Simulation summary

At the r2SCAN level, full-Heusler Fe2TaAl (at T = 600 K) shows a frequency ω at which the normalized cumulative κL reaches 50% of 78 1/cm and a frequency ω at which the normalized cumulative κL reaches 90% of 247 1/cm.
According to r2SCAN+U, CoGa2TiO6 (cobalt gallium titanium oxide) (R3) (at T = 300 K) has a frequency ω at which the normalized cumulative κL reaches 50% of 75 1/cm and a frequency ω at which the normalized cumulative κL reaches 90% of 192 1/cm.
According to r2SCAN, CdZn3Se4 (cadmium zinc selenide) (P-43m) (at T = 300 K) has a frequency ω at which the normalized cumulative κL reaches 50% of 35 1/cm and a frequency ω at which the normalized cumulative κL reaches 90% of 95 1/cm.
According to r2SCAN, Li6CuB4O10 (P-1) (at 600 K) has a frequency ω at which the normalized cumulative κL reaches 50% of 73 1/cm and a frequency ω at which the normalized cumulative κL reaches 90% of 340 1/cm.
According to r2SCAN, orthorhombic Dy2TiO5 (at T = 300 K) has a frequency ω at which the normalized cumulative κL reaches 50% of 51 1/cm and a frequency ω at which the normalized cumulative κL reaches 90% of 142 1/cm.
At the r2SCAN level, α-Nb2C (Pnma) (at T = 600 K) shows a frequency ω at which the normalized cumulative κL reaches 50% of 147 1/cm and a frequency ω at which the normalized cumulative κL reaches 90% of 213 1/cm.
According to r2SCAN, alpha-ZnP2O6 (C2/c) (at 600 K) has a frequency ω at which the normalized cumulative κL reaches 50% of 119 1/cm and a frequency ω at which the normalized cumulative κL reaches 90% of 942 1/cm.
At the r2SCAN+U level, Cr1 Cu1 O6 Sb1 (P4_2nm) (at T = 300 K) shows a frequency ω at which the normalized cumulative κL reaches 50% of 91 1/cm and a frequency ω at which the normalized cumulative κL reaches 90% of 215 1/cm.
According to r2SCAN+U, Ca2 Co1 O6 Te1 (P2_1/c) (at T = 300 K) has a frequency ω at which the normalized cumulative κL reaches 50% of 79 1/cm and a frequency ω at which the normalized cumulative κL reaches 90% of 193 1/cm.
According to r2SCAN, B2 Bi1 O6 Sc1 (R-3) (at T = 600 K) has a frequency ω at which the normalized cumulative κL reaches 50% of 63 1/cm and a frequency ω at which the normalized cumulative κL reaches 90% of 314 1/cm.
At the r2SCAN level, Ba2 F2 S3 V1 (Pnma) (at T = 600 K) shows a frequency ω at which the normalized cumulative κL reaches 50% of 39 1/cm and a frequency ω at which the normalized cumulative κL reaches 90% of 113 1/cm.
According to r2SCAN, C2 Ca11 N10 (P4_2/mnm) (at T = 300 K) has a frequency ω at which the normalized cumulative κL reaches 50% of 107 1/cm and a frequency ω at which the normalized cumulative κL reaches 90% of 258 1/cm.
According to r2SCAN, Zn2Sn3O8 (zinc tin oxide) (C2/m) (at T = 300 K) has a frequency ω at which the normalized cumulative κL reaches 50% of 57 1/cm and a frequency ω at which the normalized cumulative κL reaches 90% of 125 1/cm.
According to r2SCAN, monoclinic FeGe (at T = 600 K) has a frequency ω at which the normalized cumulative κL reaches 50% of 75 1/cm and a frequency ω at which the normalized cumulative κL reaches 90% of 208 1/cm.
According to r2SCAN, Ca10(AsO4)6Se (P-3) (at 300 K) has a frequency ω at which the normalized cumulative κL reaches 50% of 58 1/cm and a frequency ω at which the normalized cumulative κL reaches 90% of 194 1/cm.